First-principles data

With MACE-MPA-0 (machine-learned potential), we obtain for intermetallic BaAl₂PtAu in I4mm a lowest zone-centre optic mode frequency (negative when imaginary) of 69.73 cm^-1.
With DFT-r2SCAN, we obtain for HfZrCo2As2 in P-4m2 (on the lattice of HfZrIr2As2) a lowest zone-centre optic mode frequency (negative when imaginary) of 99.68 cm^-1.
Calculations on TiAuIn2 in P4/mmm (-3.6% uniaxial strain along [001], other dimensions held) with HSE12s+SOC yield a lowest zone-centre optic mode frequency (negative when imaginary) of 64.67 cm^-1.
In the lab, unstrained CuInSe2 (I-42d) shows a thermal conductivity of 0.086 W/(cm K) (273 K) and a thermal conductivity of 3.7 W/(m K) (298 K). In the lab, unstrained CuInSe2 (chalcopyrite, I-42d) shows a thermal conductivity of 3.7 W/(m K) (300 K). Calculations on alpha-CuInSe₂ (+0.8% axial strain in the [110] direction) with DFT-r2SCAN yield a lowest zone-centre optic mode frequency (negative when imaginary) of 57.97 cm^-1, a lattice thermal conductivity at 300 K, averaged over x, y and z of 7.489 W/m·K, a lattice thermal conductivity perpendicular to the c axis at 300 K of 7.500 W/m·K, a c-axis κ_lat at 300 K of 7.466 W/m·K and an average lattice thermal conductivity of the isotopically pure crystal at 300 K of 7.529 W/m·K.